Q: What does r²SCAN+U give for usovite-type V2CuCaBa2F14?
A: The gap slope with pressure is 20.4 meV/GPa, the calculated gap slope with log volume is -1.16 eV, the calculated least direct gap slope with log volume is -1.16 eV, the log moment slope with log volume is 0.01 and the hydrostatic bulk modulus is 57.0 GPa.

Task: estimate the HSE result for ZrSrN2 (I-42d) (1.5 GPa).
Answer: calculated smallest direct gap 3.518 eV and hole mass (harmonic mean over directions) 1.061 m_e

Task: estimate the r²SCAN+U result for double perovskite WNiCa2O6 (for T = 300 K).
Answer: lattice thermal conductivity 5.1 W/(m K), isotopically pure lattice thermal conductivity 5.1 W/(m K), lattice thermal conductivity in 100 nm grains 3.7 W/(m K), lattice thermal diffusivity 1.8 mm²/s, isochoric heat capacity 2.81 MJ/(m³ K) and heat capacity weighted anharmonic linewidth percent of frequency 2.1

Task: estimate the GGA-PBEsol result for a Co(0001) slab (P6/mmm) (8.0 Å thick).
Answer: density of states within about 0.2 eV of the Fermi level 1.074 states/eV per atom, spin polarisation near the Fermi level -62.62 % and largest spin moment on one atom 1.990 μB

Task: estimate the r²SCAN result for ZrB12 (Fm-3m).
Answer: mean interband ε2 from 800 to 2500 nm 7.9

Q: What does GGA-PBEsol give for V4C3 (Cmmm) (remark: doubtful: two programs disagree under PBEsol)?
A: The formation energy is -0.58 eV/atom.

Q: What does PET-OMat-S (machine-learned potential) give for Cu4Pd (I4/m)?
A: The lowest optical phonon at the zone centre (negative if imaginary) is 139.6 cm⁻¹.

Q: What does r²SCAN+rVV10 give for NiBa (R-3m)?
A: The field gradient Vzz (Ba) is -9.58 ×10²¹ V/m², the field gradient's asymmetry (Ba) is 0.00, the quadrupole coupling size (Ba) is 54.7 MHz, the highest NQR line (Ba) is 27.3 MHz, the field gradient Vzz (Ni) is -0.23 ×10²¹ V/m² and the field gradient's asymmetry (Ni) is 0.00.

Task: estimate the r²SCAN result for GaMg14Y (Amm2) (remark: metallic, and in good metals electrons carry most of the heat).
Answer: bulk over shear modulus 2.80, longitudinal sound speed 5.18 km/s, transverse sound speed 2.55 km/s, mean sound speed 2.86 km/s, Debye temperature 301 K and minimum lattice thermal conductivity 0.71 W/(m K)

Q: What does r²SCAN give for Heusler SnNi2Mg?
A: The bulk modulus is 129 GPa.

Task: estimate the r²SCAN result for Cu2BiBa2S5 (C2/m).
Answer: field gradient Vzz (Ba) -3.55 ×10²¹ V/m², field gradient's asymmetry (Ba) 0.01, quadrupole coupling size (Ba) 20.3 MHz, highest NQR line (Ba) 10.1 MHz, field gradient Vzz (Bi) 3.72 ×10²¹ V/m² and field gradient's asymmetry (Bi) 0.55

Q: What does r²SCAN+rVV10 give for C5H9Cl4Hg2NO2 (P1) (remark: doubtful: it includes the strain energy of another functional's geometry)?
A: The formation energy is -0.52 eV/atom.

Task: estimate the LAK result for ZrSi (Fm-3m).
Answer: density of states within about 0.2 eV of the Fermi level 0.213 states/eV per atom and mean Fermi velocity 4.776 10⁵ m/s

Task: estimate the r²SCAN result for Ga7AuSr2 (P-4m2).
Answer: width of hyperbolic range 0.00 eV and mean interband ε2 from 800 to 2500 nm 26

Q: What does r²SCAN give for SmNiSi3 (Cmmm)?
A: The states at the Fermi level per eV per atom of its element (Sm 5d) is 0.42, the states at the Fermi level per eV per atom of its element (Ni 3d) is 0.25 and the states at the Fermi level per eV per atom of its element (Si 3p) is 0.14.

Task: estimate the r²SCAN result for Zr3Te (P4/mmm).
Answer: states at the Fermi level 0.72 per eV per atom